Calculated properties

compound  symmetry  system  theory  result
Tl2CoBr4  P21/m  -  r2SCAN+U+rVV10 shifted to the HSE06 gap  refractive index n<sub>b</sub> at 589 nm 2.08; refractive index at 589 nm nearly parallel to a* 2.12; 589 nm refractive index for polarization 4° off the c-axis 2.17
LiFeSe<sub>4</sub>O<sub>10</sub>  #30  at 300 K  r2SCAN+U  median MFP of heat-carrying phonons 17 nm; median heat-carrier speed 2.3 km s⁻¹; thermal-conductivity-weighted median phonon lifetime 7.1 ps